| Compound | Symmetry | System | Theory | Remark | Result |
|---|---|---|---|---|---|
| cubic Cu₇V | #225 | - | DFT-PBEsol | - | DOS within ~0.2 eV of E_F 0.644 states/eV per atom; spin polarization near E_F 25.34 %; arithmetic mean of the Voigt and Reuss shear moduli 49.73 GPa; Young's modulus E in the Hill approximation 135.1 GPa; elastic tensor component C11 189.6 GPa; elastic tensor component C12 144.2 GPa |
| monoclinic BaO₈P₂Pd | #12 | - | DFT (r2SCAN) | - | ε_∞ 4.14; ε_0 − ε_∞ 5.78; real part of the refractive index 2.04; Δn 0.236; normal-incidence reflectivity from ε_∞ 0.116; α_el 19.7 Å³ per formula unit |
| garnet-type Ca₃O₁₂Te₂Zn₃ | - | N substitutional on O | DD-RSH-CAM | - | (0/+) thermodynamic transition level above the valence band edge 2.62 eV; (0/+) thermodynamic transition level below the conduction band edge 3.39 eV; (−/0) thermodynamic transition level above the valence band edge 4.01 eV; (−/0) thermodynamic transition level below the conduction band edge 2.00 eV |
| tetragonal MnNi₆Sn | #123 | - | SevenNet-l3i5 (machine-learned potential) | - | compression modulus 170 GPa |
| PtCuZn3 | C2/c | - | DFT (r2SCAN) | - | reflectance at a wavelength of 450 nm 52 %; reflectance at a wavelength of 550 nm 61 %; reflectance at a wavelength of 633 nm 70 %; reflectance at a wavelength of 650 nm 72 % |
| orthorhombic C₄H₉Br₂NO₂ | #19 | - | r2SCAN+rVV10 shifted to the HSE06 gap | - | RI (long-wavelength limit) 1.63; ε_∞ 2.65; index of refraction at 589 nm 1.65; Δn(λ → ∞) 0.033; birefringence at 589 nm 0.035; Abbe number (ν_d) 47 |
| Sc4Rh3Au | P4/mmm | - | DFT (r2SCAN) | - | average QTAIM charge of Sc 1.59 e; average QTAIM charge of Rh -1.64 e; average QTAIM charge of Au -1.44 e |
| tetragonal La₄Mg | #139 | - | DFT (r2SCAN) | - | N_5d(E_F) of La in states/(eV·La atom) 0.85; N_4f(E_F) of La in states/(eV·La atom) 0.095 |
| cubic IrNiTiZn | #216 | - | DFT (r2SCAN) | - | ħω_p 4.66 eV; root-mean-square Fermi velocity 4.07 ×10⁵ m/s; product of electrical resistivity ρ and carrier mean free path λ 9.76 ×10⁻¹⁶ Ω m²; current spin polarization 18 % |
| orthorhombic MgO₂Sn | #25 | ultrathin sheet, 1 layer thick | rVV10 | - | energy of cleavage 0.34 J m-2 |
| monoclinic LaS₄SrY₂ | #10 | - | DFT (r2SCAN) | - | average QTAIM charge of Sr 1.40 e; average QTAIM charge of La 1.51 e; average QTAIM charge of Y 1.81 e; average QTAIM charge of S -1.63 e |
| orthorhombic In₆Sr₅Y | #71 | - | DFT (r2SCAN) | - | compression modulus 35 GPa |
| Re (0001) contact to single-layer HfS₂ | - | - | r2SCAN+rVV10 with HSE06 band edges | this method failed a lab check: a barrier's change between two contacts, against spectra | Schottky barrier Φ_n 0.286 eV; Schottky barrier Φ_p 1.77 eV |
| orthorhombic HfSc₂Te₄ | #65 | - | hybrid DFT (HSE06) | - | lowest optical-branch frequency at the BZ center (negative for an imaginary mode) 27.25 1/cm |
| triclinic C₁₂H₁₉Cl₃O₃Si₂ | #2 | - | r2SCAN+rVV10 | - | density-of-states mass of conduction electrons 6.7 m_e; effective density of states in the conduction band at 300 K 4.4e+20 cm⁻³; E_CB2 − E_CB1 0.01 eV; hole effective mass 9.9 m_e; m_h* (DOS) 6.9 m_e; effective density of states at the valence band edge at 300 K 4.5e+20 cm⁻³ |
| K3Ce2DySe6 | C2/m | - | r2SCAN+rVV10 | - | Se 4p orbital occupancy per atom 4.8; Se 4p-band center vs. VBM (occupied states) -2.71 eV |
| hexagonal InMg₂N | #194 | - | G0W0 from r2SCAN | - | excited-electron lifetime at 2 eV from one-shot GW 6.2 fs; G0W0 electron inelastic scattering length at 2 eV 9.3 nm; G0W0 electron inelastic scattering length at 5 eV 1.5 nm; G0W0 hole lifetime at 2 eV 6.0 fs; inelastic scattering length of holes at 2 eV in the G0W0 approximation 2.7 nm |
| a-La₂Si₂O₇ | - | Re substitutional on Si, site-averaged | hybrid DFT (HSE06) | this method failed its lab check; a learned potential made the glass | (−/0) thermodynamic transition level above the valence band edge 3.92 eV; (−/0) thermodynamic transition level below the conduction band edge 1.92 eV; (0/2+) thermodynamic transition level above the valence band edge 2.84 eV; (0/2+) thermodynamic transition level below the conduction band edge 2.99 eV |
| La2Se3 | P21/m | - | r2SCAN+rVV10 | - | c_V(298 K) 0.235 J g⁻¹ K⁻¹ |
| trigonal Ir₂Zn₃ | #164 | - | DFT-PBEsol | - | lowest optical-branch frequency at the BZ center (negative for an imaginary mode) 92.99 1/cm |
| LaPd5 | P6/mmm | (11-22) surface | DFT-PBEsol | - | electron work function 4.31 eV |
| (102) tetragonal B₂C₂Dy surface | #127 | - | DFT-PBEsol | - | surface formation energy 2.01 J m-2 |
| BaSr2Pd | Cmcm | - | r2SCAN+rVV10 | - | mean Bader basin volume V_Bader of Ba 41.5 Å3; mean Bader basin volume V_Bader of Sr 36.2 Å3; mean Bader basin volume V_Bader of Pd 49.3 Å3 |
| orthorhombic Er₂O₄Sr | #62 | for T = 600 K | DFT (r2SCAN) | - | median speed of the phonons responsible for heat conduction along the easiest heat-flow direction 2.0 km/s; median lifetime of heat-carrying phonons along the direction of highest thermal conductivity 2.7 ps |
| half-Heusler PdSnZr | - | - | Meep, on r2SCAN with the gap of HSE06 | - | wire-grid extinction ratio (ER) at λ = 365 nm 40.5 dB; WGP transmittance at 365 nm 63 % |
| hexagonal BiNi₂Te | #187 | - | DFT (r2SCAN) | - | Re(ε) at 633 nm -8.7; imaginary permittivity ε″ at 633 nm 15 |
| Sr4AlRuO8 | Cmmm | - | DFT (r2SCAN) | without LO-TO splitting | highest optical phonon frequency at Γ 795 1/cm |
| (110) orthorhombic Cd₃HgSe₄ surface | #26 | 11.3 Å slab | PET-OMAD-S (machine-learned potential) | - | surface formation energy 0.26 J m-2 |
| rhombohedral KLiNaSb | #160 | - | DFT (LDA) | - | ΔH_f -0.52 eV per atom |
| CuHfSnS3 | Pmma | - | r2SCAN+rVV10 | - | N_3d(E_F) of Cu in states/(eV·Cu atom) 0.032; N_5d(E_F) of Hf in states/(eV·Hf atom) 0.58; N_5s(E_F) of Sn in states/(eV·Sn atom) 0.028; N_5p(E_F) of Sn in states/(eV·Sn atom) 0.43; N_3p(E_F) of S in states/(eV·S atom) 0.040 |
| CeGdAl2O6 | Imm2 | - | r2SCAN+U | - | Ce 5d orbital occupancy per atom 1.2; Ce 5d-band center vs. VBM (occupied states) -5.23 eV; Ce 4f orbital occupancy per atom 1.2; Ce 4f-band center vs. VBM (occupied states) -0.40 eV; Gd 5d orbital occupancy per atom 1.2; Gd 5d-band center vs. VBM (occupied states) -5.15 eV |
| tetragonal Bi₂Hf₂Ni₄Sb₂Zr | #121 | - | r2SCAN+SOC | - | VB split-off energy 0.068 eV; VB spin splitting 32 meV; valence-band linear Rashba/Dresselhaus spin-splitting coefficient 0.34 eV Å; spin-splitting energy ΔE (CB) 0.00 meV |